Calculated properties

orthorhombic FePt5 (No. 65) by EAM (force field) (remark: without LO-TO splitting) => ω_max(Γ) 200 1/cm
TiTe3 (P21/m), at 2 GPa by r2SCAN+rVV10 => DOS within ~0.2 eV of EF 0.329 states/eV per atom
scheelite-type CaMoO4 (No. 88), +3% axial strain along [110] at fixed cross-section by DFT-r2SCAN => frequency of the lowest Γ-point optical mode (negative values denote imaginary frequencies) 116.9 1/cm
CuBSeS (I212121), at 300 K by DFT-r2SCAN => frequency at which the normalised accumulated lattice thermal conductivity reaches 50% 48 1/cm, frequency at which the normalised accumulated lattice thermal conductivity reaches 90% 84 1/cm
rhombohedral Al3O3N (No. 166), aluminum-on-nitrogen antisite defect by DD-RSH-CAM => (+4/+2) charge transition level above the VBM 4.23 eV, (+4/+2) charge transition level below the CBM 3.08 eV, (+2/+1) charge transition level above the VBM 5.04 eV, (+2/+1) charge transition level below the CBM 2.27 eV, (+1/0) charge transition level above the VBM 5.35 eV, (+1/0) charge transition level below the CBM 1.96 eV
rhombohedral CoCr2GeO6 (No. 146) by r2SCAN+U => magnetic moment on the cobalt atom -2.54 μB
Mg4Cd2TeSe5 (P1) by DFT-PBEsol => direction-averaged hole mass mh (harmonic mean) 0.401 m₀, shear modulus (VRH average) 14.47 GPa, VRH-averaged elastic modulus E 39.33 GPa, Γ-point frequency of the computational cell's topmost phonon branch 291.5 1/cm, mixing enthalpy with respect to Cc Mg2CdTe3 and Cc Mg2CdSe3 9.392 meV/atom, Poisson's ratio (Voigt–Reuss–Hill average) 0.359
monoclinic CaGeSiO5 (No. 15) by DFT-r2SCAN => average volume per atom 10.8 Å³/atom
BaRhPd2In4 (R-3m) by DFT-r2SCAN => minimum palladium–indium bond distance d_min 2.77 Å, minimum rhodium–indium bond distance d_min 2.79 Å, minimum barium–indium bond distance d_min 3.55 Å
orthorhombic SnSi5 (No. 44) by evGW0@PBEsol => theoretical minimum direct energy gap 1.062 eV
tetragonal CaAg2Al2 (No. 139) by DFT-r2SCAN => energy width ΔE of the hyperbolic window 0.00 eV, mean imaginary part of the interband dielectric function from 800 to 2500 nm 25
tetragonal YZnNiPb2 (No. 119) by DFT-PBEsol => heat of formation -0.06 eV per atom